First-principles data

Formula; Space group; System; Theory; Result
CaMnN2; Pnma; -; DFT (r2SCAN); site-averaged Mn spin moment (incl. induced contributions) 1.99 μB
Na2NpSbSe4; P2/m; -; r²SCAN+rVV10; "E_hull 19 meV/atom; E_coh 3.82 eV atom⁻¹; density ρ 5.74 g/cm^3; energy of formation including the spin-orbit interaction -1.195 eV atom⁻¹"
RbNaHgCl4; P21/m; -; r²SCAN+rVV10; "average net Bader charge per Rb atom 0.88 e; average net Bader charge per Na atom 0.88 e; average net Bader charge per Hg atom 0.84 e; average net Bader charge per Cl atom -0.65 e"
CsAuP2S7; C2/c; -; r²SCAN+rVV10; "mean Bader basin volume V_Bader of Cs 37.8 Å3; mean Bader basin volume V_Bader of Au 21.0 Å3; mean Bader basin volume V_Bader of P 10.1 Å3; mean Bader basin volume V_Bader of S 29.8 Å3"
Li4PtCdPb2; P-4m2; -; DFT (r2SCAN); formation energy -0.41 eV atom⁻¹
Li7TaO6; R3; +1% (10-10) biaxial strain, out-of-plane dimension fixed; GW (G₀W₀@r²SCAN); theoretical direct band gap 7.236 eV
RbCoOsP2; I-4m2; -; DFT (r2SCAN); "absorptive part of the interband relative permittivity at 0.5 eV 6.3; absorptive part of the interband relative permittivity at 0.75 eV 3.7; absorptive part of the interband relative permittivity at 1 eV 4.9; absorptive part of the interband relative permittivity at 1.25 eV 7.6; absorptive part of the interband relative permittivity at 1.5 eV 9.3; absorptive part of the interband relative permittivity at 2 eV 14"
CuZn4Al; Fmmm; -; DFT (r2SCAN); volume per atom 15.0 Å³ per atom